Simulation summary

[DFT (r2SCAN)] Sr2Sc2(B2O5)(BO3)2 [P-1]: volume of the unit cell = 220.6 Å³, number of formula units Z = 1
[r²SCAN+rVV10] Sc5Co4Pt intermetallic [P4/mmm, No. 123]: volume of the conventional unit cell = 157.9 Å³, number of formula units Z = 1, volume per atom = 15.79 Å³
[DFT (LDA)] Y2Cu2Sn intermetallic [Cmmm, No. 65]: volume of the unit cell = 198.5 Å³, number of formula units Z = 2
[PET-OMat-S (machine-learned potential)] BaSrTi2O6 [P4/mmm]: unit cell volume (10 atoms) = 126.9 Å³, volume per atom = 12.69 Å³
[MACE-MPA-0 (machine-learned potential)] Er3GaO [Pm-3m]: cell volume V = 102.1 Å³, number of atoms in the cell = 5
[rVV10] vysotskite (palladium(II) sulfide): unit cell volume = 290.4 Å³, number of atoms in the cell = 16, volume per atom = 18.15 Å³
[PET-MAD-S 1.6 (machine-learned potential)] Sr2TiNbO6 [P4/mmm]: cell volume (10 atoms) = 125.9 Å³
[hybrid DFT (HSE06)] InAl4Sb5 [Cm]: cell volume = 607.5 Å³, number of atoms in the cell = 20
[PBEsol+D3] RbCuC2 [P4/mmm]: unit cell volume = 95.95 Å³, number of formula units Z = 1
[HISS] SrZnInSi2 (strontium zinc indium silicide) [Imm2, No. 44]: unit cell volume (Z = 2) = 215.0 Å³
[DFT (r2SCAN)] BaPrMn2O5 (barium praseodymium manganese oxide) [P4/mmm, No. 123]: unit cell volume = 121.3 Å³, number of atoms in the cell = 9, volume per atom = 13.48 Å³
[DFT-PBE] GeSi2N4 [I-42d]: unit-cell volume = 291.5 Å³, number of formula units Z = 4, volume per atom = 10.41 Å³